Simulation summary

triclinic iron vanadium oxide Fe3V3O10 (P-1, No. 2)
functional: r²SCAN+U
cell volume: 164.8 Å³
number of atoms in the cell: 16

monoclinic intermetallic Y2Cu3Ga2 (C2/m, No. 12)
functional: r2SCAN
cell volume (Z = 2): 249.3 Å³
volume per atom: 17.81 Å³

orthorhombic ordered K0.5Na0.5MnO2 (Pmmn, No. 59)
functional: r²SCAN+rVV10
cell volume: 188.6 Å³
number of atoms in the cell: 16

monoclinic magnesium metasilicate (C2/m, No. 12)
functional: r2SCAN
cell volume (60 atoms): 593.4 Å³

triclinic NaTiSi2O6 (P-1, No. 2)
functional: r²SCAN+U
cell volume (Z = 2): 220.8 Å³
volume per atom: 11.04 Å³

tetragonal Cu2HgSiTe4 (P-42m, No. 111)
functional: r²SCAN+rVV10
cell volume (Z = 1): 221.2 Å³
volume per atom: 27.65 Å³

tetragonal indium gallium antimonide In5Ga2Sb7 (I-4m2, No. 119)
functional: r2SCAN
cell volume (Z = 2): 934.1 Å³
volume per atom: 33.36 Å³

tetragonal palladium platinum indium boride Pd2Pt4In2B (I4/mmm, No. 139)
functional: r2SCAN
cell volume (Z = 2): 276.3 Å³

MnFePdNi (P4mm)
functional: PBEsol
cell volume: 49.91 Å³
number of formula units Z: 1
volume per atom: 12.48 Å³

SrIn2SnO6 (R3)
functional: r2SCAN
cell volume (hexagonal axes, Z = 3): 407.4 Å³

trigonal cesium uranium iodide Cs2UI6 (P-3m1, No. 164)
functional: PET-OMat-S (machine-learned potential)
cell volume (Z = 1): 462.3 Å³

tetragonal cesium iron nitride CsFe2N2 (I4/mmm, No. 139)
functional: r2SCAN
cell volume: 156.0 Å³
number of formula units Z: 2

Rh2O3(II)-type alumina
functional: r2SCAN
cell volume (Z = 4): 166.0 Å³

monoclinic zirconium vanadium selenide Zr3V2Se10 (C2/m, No. 12)
functional: rev-vdW-DF2
cell volume: 693.0 Å³
number of atoms in the cell: 30
volume per atom: 23.10 Å³

rhombohedral InB4Sb5 (R3m, No. 160)
functional: LDA
cell volume (hexagonal axes, Z = 3): 618.1 Å³

orthorhombic ordered Cd0.25Zn0.75Se0.75Te0.25 (Ima2, No. 46)
functional: HSE06
cell volume (32 atoms): 830.6 Å³

monoclinic yttrium hafnium sulfide YHf3S6 (C2/m, No. 12)
functional: r²SCAN+rVV10
cell volume (Z = 2): 423.8 Å³

rhombohedral potassium sodium tin oxide K3NaSn4O6 (R3, No. 146)
functional: r²SCAN+rVV10
cell volume (hexagonal axes): 812.3 Å³
number of formula units Z: 3

BaIrAl (Pnma)
functional: r2SCAN
cell volume (12 atoms): 311.0 Å³

tetragonal mercury cadmium telluride HgCdTe2 (P-4m2, No. 115)
functional: r2SCAN
cell volume: 141.5 Å³
number of formula units Z: 1

monoclinic ordered Sb2Se0.5Te2.5 (C2/m, No. 12)
functional: PET-OMAD-S (machine-learned potential)
cell volume (20 atoms): 610.3 Å³

RhSb (P213)
functional: HSE03
cell volume (Z = 4): 145.8 Å³

Ba3NAs (P63/mmc)
functional: PET-OMAD-S+D3(BJ) (machine-learned potential)
cell volume (Z = 2): 279.0 Å³
volume per atom: 27.90 Å³

CsSr2SbO (P4/mmm)
functional: vdW-DF-C09
cell volume: 145.6 Å³
number of atoms in the cell: 5